| compound | space group | functional | remark | result |
|---|---|---|---|---|
| Cs2HgCl4 | Pnma | MS2 | - | cell volume V 1042 Å³; number of formula units Z 4; volume per atom 37.20 Å³ |
| marcasite-type RuSb2 | - | HSE06+D3 | - | unit cell volume 120.8 Å³; number of formula units Z 2 |
| Sc3Sb2S | P-3m1, #164 | HISS | - | unit-cell volume 134.6 Å³; number of atoms in the cell 6 |
| AlScCl6 | C2, #5 | r2SCAN+D3(BJ)-ATM+SOC | - | volume of the unit cell (16 atoms) 388.3 Å³ |
| Ir6MoLi | Pmm2, #25 | r²SCAN | - | unit cell volume 112.6 Å³; number of formula units Z 1; volume per atom 14.08 Å³ |
| CuNiCo2 | R-3m, #166 | r²SCAN | - | unit-cell volume (hexagonal axes) 260.4 Å³; number of formula units Z 6 |
| Cd3ZnCu4Ag4 | Pmm2, #25 | GGA-PBEsol | - | unit cell volume 193.4 Å³; number of formula units Z 1 |
| Ga2Te3 | Imm2, #44 | r2SCAN+rVV10 | - | volume of the conventional unit cell 314.7 Å³; number of formula units Z 2 |
| Bi3Tm2Tl5Te10 | P2/m, #10 | r2SCAN+rVV10 | - | cell volume V 681.6 Å³; number of formula units Z 1; volume per atom 34.08 Å³ |
| WSi2C3 | P6_3mc, #186 | GGA-PBEsol | - | cell volume V 133.4 Å³; number of atoms in the cell 12 |
| HgCaO2 | R-3m, #166 | LDA | - | volume of the unit cell (hexagonal axes) 194.4 Å³; number of atoms in the cell 12; volume per atom 16.20 Å³ |
| GaBNP | P3m1, #156 | GGA-PBEsol | - | cell volume V 46.81 Å³; number of atoms in the cell 4 |
| BaPbTi2O6 | Pm | MACE-MPA-0 (machine-learned potential) | - | unit cell volume 132.7 Å³; number of formula units Z 1 |
| PbSr3Te4 | Pmmm, #47 | GGA-PBEsol | - | unit cell volume (Z = 1) 284.3 Å³ |
| IrMo2Nb | Ama2, #40 | MS-PBEl | - | unit-cell volume 252.0 Å³; number of atoms in the cell 16; volume per atom 15.75 Å³ |
| Cd2SrK3Cl9 | P-3m1, #164 | r2SCAN+rVV10 | - | unit-cell volume (15 atoms) 451.2 Å³ |
| HfCs2Cl4Br2 | C2/m, #12 | PET-MAD-S 1.6 (machine-learned potential) | - | volume of the unit cell (18 atoms) 587.4 Å³ |
| CoRbF4 | Cm, #8 | r2SCAN+U | - | volume of the unit cell 534.2 Å³; number of formula units Z 6 |
| MnI2 | P-3m1 | vdW-DF3-opt2 | - | unit cell volume (Z = 1) 97.11 Å³ |
| NbOI2 | C2 | r²SCAN | - | unit cell volume (16 atoms) 457.9 Å³; volume per atom 28.62 Å³ |
| SnGe2CSi8 | Cm, #8 | GGA-PBE | - | unit cell volume (24 atoms) 480.4 Å³ |
| NiRuCoSc3 | I4/mmm, #139 | mBEEF | doubtful: a missing or small moment may come from starting with too little spin, or none | unit cell volume (Z = 4) 378.0 Å³ |
| Ag2AuNi | R3m, #160 | PET-OMat-S (machine-learned potential) | - | unit cell volume (hexagonal axes) 192.9 Å³; number of formula units Z 3 |
| γ′-GaSe | - | HSE06+D3 | - | conventional cell volume (hexagonal axes) 285.6 Å³; number of atoms in the cell 12 |